DFT results

An Al_Hf-Mg_Hf pair in HfO4Zr in Pc (ordered mixed crystal) was studied in HSE06 (remark: the host may rearrange around Al_Hf–Mg_Hf(-1)), where its metastable (−2/−1) level relative to the valence band maximum equals 2.06 eV and its metastable (−2/−1) level's depth below the conduction band minimum equals 3.53 eV.
orthorhombic Mg2Pd3Ti in Cmmm was studied in r2SCAN, where its color coordinate L* equals 79, its CIE a* equals -4, its yellowness (b*) equals 9 and its C* (CIELAB color) equals 10.
Within r2SCAN, Tl2MnScO6 in P1 is found to have an E_hull of 105 meV/atom, an E_coh of 4.67 eV/atom, a theoretical density of 8.15 g/cc and a formation enthalpy with spin-orbit coupling of -1.803 eV/atom.
Within r2SCAN, Y3Ir in Cmcm (at 6 GPa) is found to have an a of 3.843 angstrom, a lattice constant b of 11.72 angstrom, a unit-cell parameter c of 8.839 angstrom, a theoretical density of 7.653 g/cc, an average nearest-neighbour interatomic distance of 2.842 angstrom and a shortest Y–X distance (X in the first shell) of 2.826 angstrom.